Y4GeTe4 (C2/m) by r2SCAN+rVV10 => interband absorption onset energy 0.70 eV, solar absorptance at zero transmittance 64 %, visible light transmission (VLT) through a 10 nm film 41 %, spectral width of the hyperbolic regime 0.00 eV, average interband contribution to Im(ε) in the 800–2500 nm range 4.1
Pd3PtSe4 (P42/m) by r2SCAN => interband absorption onset energy 0.42 eV, solar absorptance at zero transmittance 53 %, visible light transmission (VLT) through a 10 nm film 32 %, spectral width of the hyperbolic regime 0.00 eV, average interband contribution to Im(ε) in the 800–2500 nm range 15